At the DFT (r2SCAN) level, CaPdGeO5 in C2/c shows an energy above the hull (EAH) of 36 meV atom⁻¹, a cohesive energy of 4.77 eV per atom and a ρ_calc of 5.16 g/cm3. According to DFT (r2SCAN), zinc tin fluoride (ZnSnF6) in R-3 (calculated at 600 K) has a phonon frequency below which 50% of the heat is carried for a grain size of 100 nm of 64 cm^-1 and a phonon frequency below which 90% of the heat is carried for a grain size of 100 nm of 177 cm^-1. At the r2SCAN+rVV10 with HSE06 band edges level, the V_Rb defect in Rb2(OH)Br in P21/m (site multiplicity 2, Wyckoff letter e, coordinates 0.21 0.25 0.38) (remark: further charges may be stable) shows an acceptor ionization energy (0/-) of 1.96 eV and a transition level ε(0/-) measured down from the CBM of 3.09 eV. According to r2SCAN+rVV10, barium cerium copper telluride (BaCeCuTe3) in Cmcm has an energy above the hull (EAH) of 0.0 meV atom⁻¹, a cohesive energy of 4.52 eV per atom, a ρ_calc of 6.14 g/cm3 and a formation enthalpy with spin-orbit coupling of -1.472 eV per atom.